Compound, Symmetry, System, Method, Remark, Result
δ-Mn2GeO4(1 0 1), -, "O-terminated, with O beneath", r²SCAN+U, -, tensile surface stress averaged over directions 1.5 N/m
intermetallic YFe6In6, "Immm, #71", -, r²SCAN, -, plasma frequency 3.39 eV; rms Fermi velocity 3.53 ×10⁵ m/s; resistivity times mean free path 19.2 ×10⁻¹⁶ Ω m²; lowest plasma frequency 3.11 eV; highest plasma frequency 3.76 eV; resistivity times mean free path along best axis 15.1 ×10⁻¹⁶ Ω m²
RbKZn2Br6 (rubidium potassium zinc bromide), "C2/c, #15", -, r²SCAN+rVV10, -, volume 35.5 Å³ per atom
InZr4S8 (indium zirconium sulfide), "F-43m, #216", -, r²SCAN, -, states at the Fermi level 0.29 per eV per atom
Sr2Cu(HSeO3)2(SeO3)2, P-1, -, HSE06, -, computed band gap 4.11 eV
Y5As4Te, "C2/m, #12", -, r²SCAN+rVV10, -, states at the Fermi level per eV per atom of its element (Y 4d) 0.32; states at the Fermi level per eV per atom of its element (As 4s) 0.001; states at the Fermi level per eV per atom of its element (As 4p) 0.058; states at the Fermi level per eV per atom of its element (Te 5s) 0.002; states at the Fermi level per eV per atom of its element (Te 5p) 0.049
Hf2Al3Ge2, C2/m, -, r²SCAN, -, absorption of a small sphere in water (400 to 700 nm) 8.7 μm²/μm³; absorption of a small sphere in water (700 to 1350 nm) 3.6 μm²/μm³
YNi3 contact on 6H-SiC(0001), -, -, r²SCAN with HSE06 band edges, this method failed its lab check, electron barrier 1.36 eV; hole barrier 1.55 eV
Sc3Sn, P63/mmc, -, r²SCAN, -, colour CIELAB (L*) 77; colour CIELAB (a*) -3; colour CIELAB (b*) 8; colour CIELAB (C*) 8
Cs2H3AsSeO8, P-1, -, r²SCAN shifted to the HSE06 gap, -, onset of direct absorption at 1 per μm 6.49 eV; computed onset above band gap 0.40 eV; onset of direct absorption at 10 per μm 7.36 eV; direct absorption at 589 nm 0.00 per μm; efficiency of an ideal solar cell 0.5 μm thick by direct absorption 0.0 %
RbCu2I2Br, P21/m, -, r²SCAN+rVV10, -, "electrons per atom (filled shells, Rb 4p) 6.0; band centre from the valence band top (filled shells, Rb 4p) -11.08 eV; electrons per atom (filled shells, Cu 3d) 9.9; band centre from the valence band top (filled shells, Cu 3d) -1.46 eV; electrons per atom (filled shells, I 5p) 5.5; band centre from the valence band top (filled shells, I 5p) -3.07 eV"
Ba6CmO8, Fm-3m, -, r²SCAN, -, electron density of states mass 2.2 m_e; effective density of conduction states at 300 K 8.4e+19 per cm³; distance to the next conduction band of its spin 2.12 eV; distance to the conduction bottom of the other spin 2.07 eV; hole mass 3.3 m_e; hole density of states mass 6.7 m_e